DFT results

MnPuO4(OH)2 (space group Cm)
functional: r²SCAN+U
unit cell volume (20 atoms): 225.8 Å³

Ag3NbS4 (space group I-43m)
functional: r²SCAN+rVV10
unit cell volume (Z = 2): 306.0 Å³

Y8Ge5Te (space group I-4)
functional: r²SCAN
unit cell volume (28 atoms): 705.9 Å³

PdTiO2 (space group Pmma)
functional: r²SCAN+U
unit cell volume: 992.0 Å³
number of atoms in the cell: 80